Simulation summary

Au3NbTe2Se2 (Cmm2); r2SCAN with spin–orbit coupling (remark: The undoped crystal's own electrons and holes change the coefficient by 10 μV/K or more up to 10¹⁸ per cm³ at 900 K, and the second set's often at heavier doping and lower temperature too. Those values hang on the gap, and on giving electrons and holes the same relaxation time. r2SCAN usually makes a gap too narrow. HSE06 gives these bands a gap of 1.46 eV); thermoelectric power of the undoped crystal at 600 K with density-of-states scattering 710 μV/K; thermoelectric power of the undoped crystal at 900 K with density-of-states scattering 517 μV/K
cubic perovskite PbZrO₃, electrons in the conduction band; HSE06 with spin–orbit coupling; maximum power factor divided by relaxation time at 300 K 7.3 ×10¹⁰ W/(m K² s); maximum power factor divided by relaxation time at 600 K 20 ×10¹⁰ W/(m K² s); maximum power factor divided by relaxation time at 900 K 35 ×10¹⁰ W/(m K² s)
Pa1 Rb2 Se6 U2 (C2/m, No. 12); r2SCAN+rVV10 shifted to the HSE06 gap; b-axis refractive index at 589 nm 1.88; refractive index at 589 nm for light polarized at 5° to a 1.95; refractive index (589 nm, nearly ⊥ ab plane) 2.27
Ta₂N (101̄0) (P3̄1m)/ZnS (110) (F4̄3m) interface; r2SCAN+rVV10 (remark: this method failed a lab check: work of separation); ideal work of separation 1.93 J m⁻²
NaHCN₂ (Pbcm, No. 57), neutral nitrogen-on-carbon antisite, 40-site supercell; r2SCAN+rVV10; total spin moment m_s of the cell 1 Bohr magnetons; largest atomic spin magnetic moment 0.262 Bohr magnetons
Zr3O5Se (R-3m); r2SCAN+rVV10; shear elastic modulus 50 GPa; elastic modulus (E) 128 GPa
Ta₀.₇₅Cr₀.₂₅B₂ (P6/mmm, No. 191), random-alloy phase; DFT-r2SCAN; average nearest-neighbor distance d(Cr–B) 2.40 Å; average nearest-neighbor distance d(Ta–B) 2.42 Å
In8 Sn3 (C2/m, No. 12); DFT-r2SCAN; N(E_F) including spin-orbit coupling 0.44 per eV per atom
Al2 Fe8 Si1 (C2/m, No. 12), neutral aluminum vacancy defect, under aluminum-rich conditions; DFT-r2SCAN; energy of formation 2.5 eV
Cd1 Cu2 Ge1 S2 Te2 (C2, No. 5), electrons in the conduction band; HSE06 with spin–orbit coupling; thermopower at 600 K for a doping level of 1e+18 cm⁻³ -360 μV/K; thermopower at 600 K for a doping level of 1e+19 cm⁻³ -192 μV/K; thermopower at 600 K for a doping level of 1e+20 cm⁻³ -112 μV/K
Al2 Ba1 Ir2 (P4/nmm, No. 129); DFT-r2SCAN; volume-normalized absorption cross section of a small nanosphere in water (400–700 nm) 14 μm²/μm³; volume-normalized absorption cross section of a small nanosphere in water (700–1350 nm) 5.3 μm²/μm³
BaMg5 (F-43m); DFT-r2SCAN; interband contribution to ε_2 at 3 eV 5.1; interband contribution to ε_2 at 5 eV 1.5
Mn2Ni3Si3 (Pm); DFT-r2SCAN; ΔE_f -0.4 eV/atom
a-SiO₂/a-HfO₂ heterostructure with a ternary oxide interlayer of 75 cation% Yb and 25 cation% Nd; DFT-r2SCAN (remark: a learned potential made the glass); V_t shift -0.315 V; thickness added by the inserted layer 2.51 Å; energy relative to the crystalline oxide, normalised per cation 0.011 eV
AgRhF6 (P-1); DFT-r2SCAN; main component V_zz of the EFG tensor at Ag -13.1 ×10²¹ V/m²; quadrupole asymmetry parameter for silver 0.26; main component V_zz of the EFG tensor at Rh -15.8 ×10²¹ V/m²; quadrupole asymmetry parameter for rhodium 0.37
Ba2ScTcO6 (C2/m); DFT-r2SCAN; volume 14 A^3/atom